Formula	Symmetry	System	Method	Remark	Result
C16H10HgN4O2	P-1	-	HSE06+D3(BJ)	doubtful: the cell isn't fully relaxed	formation enthalpy -0.06 eV/atom
C18H14N4O6Zn	P-1, #2	-	r²SCAN+rVV10	-	electron effective mass m_e* (16° off the b-axis) 2.3 m₀; m_n* at 17° to the bc-plane normal 4.7 m₀; m_e* (9° from c*) 18 m₀
CaNbIr	P4/nmm	-	r²SCAN	-	N(E_F) 0.70 per eV per atom
AlAg2CaS4	I-42m, #121	-	PBEsol	-	formation enthalpy -0.90 eV/atom
BaSr2Br6	P-31m	-	r²SCAN	-	net magnetization 0.00 μB per atom
NiNaAsO4	R-3, #148	-	r²SCAN+U	-	G-modulus 37.9 GPa; Young's modulus 98.1 GPa; Poisson coefficient 0.29; crystallographic density D_x 3.92 g cm⁻³; bulk modulus under hydrostatic loading 79.0 GPa; elastic anisotropy (universal index) 0.53
NiB4O7	Cmcm, #63	-	r²SCAN+U	-	Néel transition temperature 1.1 K; mean-field ordering temperature 8.5 K; Curie–Weiss temperature -9.3 K
In3RhTi12	P4/mmm, #123	-	r²SCAN	-	closest Ti–Rh contact distance 2.72 Å; smallest titanium–titanium separation d_min 2.72 Å; closest Ti–In contact distance 2.93 Å
Sc2FeYO6	Ibca, #73	-	r²SCAN+U	-	largest local moment 4.02 μB; saturation magnetisation μ_0M_s 0.00 T; energy advantage of parallel spin alignment over the best alternative arrangement -4 meV per magnetic atom
pyrite-type zinc disulfide	-	-	r²SCAN + spin-orbit coupling	-	number density of carriers of each sign without doping at 900 K 3.4e+15 cm⁻³
Mn4B3	Pnma, #62	-	r²SCAN	-	net magnetization 0.00 μB per atom
β-hafnium oxide phosphate	-	at 600 K	r²SCAN	-	phonon frequency below which 50% of the heat is carried 62 cm-1; phonon frequency below which 90% of the heat is carried 244 cm-1